Simulation summary

TaTiCo₄Al₂ (P4/mmm) by SevenNet-l3i5 (machine-learned potential) => conventional cell volume 102.5 Å³, number of atoms in the cell 8